Calculated properties

CaNi(CO3)2 (R-3, rhombohedral) | r²SCAN+U (remark: without LO-TO splitting) | highest Γ-point phonon frequency: 1437 cm^-1
ScCr2B2 (I4/mmm, tetragonal) | DFT-r2SCAN | ρ × λ (worst axis): 24.8 ×10⁻¹⁶ Ω m²
C10H8ClMnN3O2 (P-1, triclinic) | r²SCAN+rVV10 | elastic constant C11: 22.9 GPa | elastic constant C12: 8.6 GPa | elastic constant C13: 5.1 GPa | elastic constant C22: 17.4 GPa | elastic constant C23: 4.9 GPa | elastic constant C33: 30.4 GPa
FeCo8 (I4/mmm) | DFT-r2SCAN | atomic volume: 11.0 Å³/atom
O3-NaRhO2, F atom occupying an O lattice site (F_O) | DFT-HSE06 | (+1/0) donor level above the valence band: 2.03 eV | donor ionization energy (+1/0): 1.18 eV | acceptor ionization energy (0/-1): 2.46 eV | (0/-1) acceptor level below the conduction band: 0.76 eV
Ca3Ga2N4 (C2/m), at 300 K | DFT-r2SCAN | upper cut-off frequency enclosing 50% of the integrated spectral thermal conductivity κ(ω) for 100 nm grains: 109 cm^-1 | upper cut-off frequency enclosing 90% of the integrated spectral thermal conductivity κ(ω) for 100 nm grains: 271 cm^-1
Na3Ac2UTe6 (C2/m, monoclinic) | r²SCAN+rVV10 | Ac 6d orbital occupancy per atom: 1.9 | Ac 5f orbital occupancy per atom: 0.4 | band center ε_5f − E_VBM of occupied Ac states: -3.18 eV | U 6d orbital occupancy per atom: 1.9 | U 5f orbital occupancy per atom: 3.2 | band center ε_5f − E_VBM of occupied U states: -0.17 eV
Ni2VTeSe2 (P21/m, monoclinic) | r²SCAN+rVV10 | elastic constant C46: 19.1 GPa